Q: What does r2SCAN+rVV10 give for C6H8N2 (P21/c, monoclinic)?
A: The ratio of bulk modulus to shear modulus is 1.93, the speed of sound (longitudinal) is 3.95 km/s, the sound velocity vT (shear mode) is 2.18 km/s, the average acoustic velocity is 2.43 km/s, the Debye temperature (ΘD) is 356 K and the minimum lattice contribution to the thermal conductivity is 1.1 W/m-K.

Q: What does r2SCAN give for La2RhCuGe2 (P-6m2) (remark: metallic, and in good metals electrons carry most of the heat)?
A: The ratio of bulk modulus to shear modulus is 3.40, the speed of sound (longitudinal) is 4.17 km/s, the sound velocity vT (shear mode) is 1.91 km/s, the average acoustic velocity is 2.16 km/s, the Debye temperature (ΘD) is 228 K and the minimum lattice contribution to the thermal conductivity is 0.56 W/m-K.

Q: What does r2SCAN give for SrAgAuIn (R3m, rhombohedral) (remark: metallic, and in good metals electrons carry most of the heat)?
A: The ratio of bulk modulus to shear modulus is 2.12, the speed of sound (longitudinal) is 3.05 km/s, the sound velocity vT (shear mode) is 1.64 km/s, the average acoustic velocity is 1.83 km/s, the Debye temperature (ΘD) is 185 K and the minimum lattice contribution to the thermal conductivity is 0.40 W/m-K.

Task: estimate the r2SCAN result for Sc2HfZr4 (R3m, rhombohedral) (remark: metallic, and in good metals electrons carry most of the heat).
Answer: ratio of bulk modulus to shear modulus 1.89, speed of sound (longitudinal) 4.72 km/s, sound velocity vT (shear mode) 2.63 km/s, average acoustic velocity 2.93 km/s, Debye temperature (ΘD) 304 K and minimum lattice contribution to the thermal conductivity 0.67 W/m-K

Q: What does r2SCAN give for Sc2NiIrAl4 (Amm2) (remark: metallic, and in good metals electrons carry most of the heat)?
A: The ratio of bulk modulus to shear modulus is 1.91, the speed of sound (longitudinal) is 5.99 km/s, the sound velocity vT (shear mode) is 3.33 km/s, the average acoustic velocity is 3.71 km/s, the Debye temperature (ΘD) is 434 K and the minimum lattice contribution to the thermal conductivity is 1.1 W/m-K.

Task: estimate the r2SCAN+rVV10 result for AuGaTe2 (I-42d, tetragonal).
Answer: ratio of bulk modulus to shear modulus 2.72, speed of sound (longitudinal) 3.40 km/s, sound velocity vT (shear mode) 1.69 km/s, average acoustic velocity 1.90 km/s, Debye temperature (ΘD) 183 K and minimum lattice contribution to the thermal conductivity 0.39 W/m-K

Task: estimate the r2SCAN result for Y3Mg3CuAgZn (P-6, hexagonal) (remark: metallic, and in good metals electrons carry most of the heat).
Answer: ratio of bulk modulus to shear modulus 2.31, speed of sound (longitudinal) 4.53 km/s, sound velocity vT (shear mode) 2.37 km/s, average acoustic velocity 2.65 km/s, Debye temperature (ΘD) 280 K and minimum lattice contribution to the thermal conductivity 0.65 W/m-K

Task: estimate the r2SCAN result for Mg4Pt3Au (P4/mmm) (remark: metallic, and in good metals electrons carry most of the heat).
Answer: ratio of bulk modulus to shear modulus 2.23, speed of sound (longitudinal) 4.15 km/s, sound velocity vT (shear mode) 2.20 km/s, average acoustic velocity 2.46 km/s, Debye temperature (ΘD) 291 K and minimum lattice contribution to the thermal conductivity 0.75 W/m-K

Q: What does r2SCAN give for PrZr2F11 (Ibam, orthorhombic)?
A: The ratio of bulk modulus to shear modulus is 1.86, the speed of sound (longitudinal) is 6.10 km/s, the sound velocity vT (shear mode) is 3.41 km/s, the average acoustic velocity is 3.80 km/s, the Debye temperature (ΘD) is 453 K and the minimum lattice contribution to the thermal conductivity is 1.2 W/m-K.

Q: What does r2SCAN give for ScSeS (C2/m, monoclinic)?
A: The ratio of bulk modulus to shear modulus is 1.68, the speed of sound (longitudinal) is 4.68 km/s, the sound velocity vT (shear mode) is 2.69 km/s, the average acoustic velocity is 2.99 km/s, the Debye temperature (ΘD) is 315 K and the minimum lattice contribution to the thermal conductivity is 0.70 W/m-K.

Task: estimate the r2SCAN result for CuMnZrS4 (Imma, orthorhombic) (remark: metallic, and in good metals electrons carry most of the heat).
Answer: ratio of bulk modulus to shear modulus 2.84, speed of sound (longitudinal) 5.37 km/s, sound velocity vT (shear mode) 2.63 km/s, average acoustic velocity 2.96 km/s, Debye temperature (ΘD) 329 K and minimum lattice contribution to the thermal conductivity 0.83 W/m-K

Task: estimate the r2SCAN result for Ta5VPt2 (P-4m2) (remark: metallic, and in good metals electrons carry most of the heat).
Answer: ratio of bulk modulus to shear modulus 2.04, speed of sound (longitudinal) 4.81 km/s, sound velocity vT (shear mode) 2.62 km/s, average acoustic velocity 2.92 km/s, Debye temperature (ΘD) 340 K and minimum lattice contribution to the thermal conductivity 0.86 W/m-K

Q: What does r2SCAN give for MoFe3 (Fm-3m, cubic) (remark: metallic, and in good metals electrons carry most of the heat)?
A: The ratio of bulk modulus to shear modulus is 2.17, the speed of sound (longitudinal) is 6.11 km/s, the sound velocity vT (shear mode) is 3.26 km/s, the average acoustic velocity is 3.65 km/s, the Debye temperature (ΘD) is 467 K and the minimum lattice contribution to the thermal conductivity is 1.3 W/m-K.

Task: estimate the r2SCAN+rVV10 result for C24H22Na2O12P4 (P-1, triclinic).
Answer: ratio of bulk modulus to shear modulus 2.74, speed of sound (longitudinal) 4.84 km/s, sound velocity vT (shear mode) 2.40 km/s, average acoustic velocity 2.69 km/s, Debye temperature (ΘD) 376 K and minimum lattice contribution to the thermal conductivity 1.2 W/m-K

Q: What does r2SCAN give for SrNi4Sn2 (I4/mcm) (remark: metallic, and in good metals electrons carry most of the heat)?
A: The ratio of bulk modulus to shear modulus is 2.91, the speed of sound (longitudinal) is 4.55 km/s, the sound velocity vT (shear mode) is 2.21 km/s, the average acoustic velocity is 2.48 km/s, the Debye temperature (ΘD) is 287 K and the minimum lattice contribution to the thermal conductivity is 0.76 W/m-K.

Q: What does r2SCAN give for Ca4YS5 (I4/mmm, tetragonal) (remark: metallic, and in good metals electrons carry most of the heat)?
A: The ratio of bulk modulus to shear modulus is 1.45, the speed of sound (longitudinal) is 6.60 km/s, the sound velocity vT (shear mode) is 3.96 km/s, the average acoustic velocity is 4.38 km/s, the Debye temperature (ΘD) is 461 K and the minimum lattice contribution to the thermal conductivity is 1.0 W/m-K.